DFT results

Compound, Space group, System, Theory, Result
TaNiP, No. 62, -, r2SCAN, electronic density of states at the Fermi level N(E_F) 0.13 per eV per atom
Ag₂BeGeS₄, No. 82, "fluorine incorporated on the sulfur sublattice (FS), at the allowed chemical potentials that minimize its formation energy", r²SCAN with HSE06 band edges, midgap formation energy 1.78 eV
BaPu2F8, P-1, -, r²SCAN+U, magnitude of the spin contribution to the plutonium magnetic moment in the presence of SOC 4.28 μ_B
NiICl, No. 12, -, r²SCAN+U+rVV10 shifted to the HSE06 gap, principal refractive index at 589 nm (axis close to the bc-plane normal) 2.24; principal refractive index at 589 nm (axis inclined 4° to c) 2.29; n_b(589 nm) 2.36
octalithium silicate, No. 185, temp. 300 K, r2SCAN, "lattice thermal conductivity along the a axis 9.1 W/m·K; κ_L,b 9.1 W/m·K; κ_L,c 7.8 W/m·K"
K2Zn(H2P2O7)2·2H2O, P-1, "N on O's site, site 2i at 0.24 0.49 0.83, in the growth that favours it most", r²SCAN with HSE06 band edges, midgap formation energy 3.02 eV
LuAg₅, No. 12, -, HSE06, wavenumber of the lowest-lying optical phonon at the Brillouin zone centre (negative if imaginary) 63.40 1/cm
BaTe₂O₇, No. 74, -, r2SCAN, r2SCAN electronic dielectric constant 3.89
Sc2Se3, R-3c, -, OFR2, average volume per atom 24 A^3/atom
Ni₆GeB₂, No. 71, -, r2SCAN, electronic density of states at the Fermi level N(E_F) 0.55 per eV per atom
FeSi2, P4/mmm, +2% uniaxial strain along [001], rVV10, wavenumber of the lowest-lying optical phonon at the Brillouin zone centre (negative if imaginary) 221.5 1/cm
MgV2O5, Cmcm, -, HSE06+BSE, exciton binding energy (lowest direct state) 2.608 eV; lowest bright exciton energy 2.862 eV
La6NiGe2S14, P3, -, r2SCAN, upper limit of the phonon spectrum 434 1/cm; highest Γ-point LO phonon wavenumber 434 1/cm; first moment of the normalized phonon density of states 192 1/cm; first-moment Debye temperature 368 K; largest phonon band gap 45 1/cm; ZPE 35.6 meV atom⁻¹
Na₂TlVBr₆, No. 1, -, r²SCAN+U+rVV10 shifted to the HSE06 gap, computed energy difference ΔE (absorption onset minus band gap) 0.09 eV; direct absorption onset at α = 10 μm⁻¹ 3.60 eV; direct absorption coefficient at 589 nm 0.00 per μm; limiting efficiency of a 0.5-micrometre-thick solar cell based on the direct absorption spectrum 15.5 %
FeNi₄Al, No. 12, -, r2SCAN, mean atoms-in-molecules (AIM) basin volume for Fe 10.4 Å³; mean atoms-in-molecules (AIM) basin volume for Ni 12.8 Å³; mean atoms-in-molecules (AIM) basin volume for Al 5.4 Å³
tantalum diselenide, -, "two-dimensional (2D) nanosheet, bilayer, 180° twist, Se on top of Se", rVV10, electronic density of states near the Fermi level (within about 0.2 eV) 0.589 states/eV per atom; bilayer binding energy 0.337 J/m2
ThPuCl₆, No. 148, -, r²SCAN+rVV10, magnetic moment on the thorium atom 0.10 μ_B; magnetic moment on the plutonium atom 5.36 μ_B
Ba₄LuYGa₂O₁₀, No. 2, (100) surface plane, r2SCAN, surface ionization energy 3.1 eV
Y2MgAl2, Cmmm, -, r2SCAN, elastic stiffness C44 39.1 GPa; elastic stiffness C55 74.4 GPa; elastic stiffness C66 57.4 GPa
PdAu4In, C2/m, -, r2SCAN, absorption cross section per unit volume of a small sphere in water from 400 to 700 nm 22 μm²/μm³; absorption cross section per unit volume of a small sphere in water from 700 to 1350 nm 3.8 μm²/μm³
Rb₂LiVSe₄, No. 70, -, r²SCAN+rVV10 shifted to the HSE06 gap, computed energy difference ΔE (absorption onset minus band gap) 0.13 eV; direct absorption onset at α = 10 μm⁻¹ 2.71 eV; direct absorption coefficient at 589 nm 0.34 per μm; limiting efficiency of a 0.5-micrometre-thick solar cell based on the direct absorption spectrum 18.6 %
ScHf3Zr2N6, C2/m, -, r2SCAN, density of states at the Fermi level with spin-orbit coupling 0.27 per eV per atom; binding energy per atom relative to free atoms (SOC included) 7.15 eV/atom
V₂Pd₈Sb, No. 12, -, r2SCAN, electric field gradient V_zz at V 1.68 ×10²¹ V/m²; η of the EFG at V 0.67; abs(C_Q) for V 2.12 MHz; maximum vanadium nuclear quadrupole resonance (NQR) frequency 0.432 MHz; electric field gradient V_zz at Sb -9.16 ×10²¹ V/m²; η of the EFG at Sb 0.81
Sr₃Zn₃Al₂, No. 63, -, r2SCAN, incompressibility 36 GPa
BaMg₄Ag₂Zn, No. 166, -, r2SCAN, log-log slope of magnetic moment versus volume -0.11; bulk modulus −V(∂P/∂V) 36.3 GPa
PdGeS3, C2/m, at 600 K, r²SCAN+rVV10, third- to second-order force ratio F_3/F_2 in percent at classical thermal displacements 23; four-phonon percentage of the total scattering rate of heat-carrying phonons 21; wave-like tunneling share of κ_L in percent 2
ScRu₂Al, No. 44, -, r2SCAN, average interband contribution to Im(ε) in the 800–2500 nm range 34
GdPd₃As₂, No. 12, -, r2SCAN, incompressibility 131 GPa
lanthanum diphosphide, No. 9, -, GW (G₀W₀@r²SCAN), computed energy gap 1.0 eV
SiAs₄Se₈, No. 216, -, derived from diffusion Monte Carlo on cohesion (with LDA's fixed nodes) and from the RPA on formation and cohesion (on r²SCAN's orbitals), cohesive-energy deficit in the random-phase approximation (RPA) 0.08 eV/atom
Y₃CuGa₃Ge₂, No. 189, -, r2SCAN, shear elastic modulus 45.5 GPa; Young modulus 116 GPa; Poisson's ratio (μ) 0.27; volumetric mass density 6.45 g/cm^3; bulk modulus −V(∂P/∂V) 84.4 GPa; Ranganathan–Ostoja-Starzewski anisotropy index 0.68
WO2F2, Pmc21, electrons, r²SCAN + spin-orbit coupling, Seebeck coefficient α for a doping density of 1e+18/cm³ at 900 K -651 uV/K; Seebeck coefficient α for a doping density of 1e+19/cm³ at 900 K -453 uV/K; Seebeck coefficient α for a doping density of 1e+20/cm³ at 900 K -255 uV/K; Seebeck coefficient α for a doping density of 1e+21/cm³ at 900 K -71 uV/K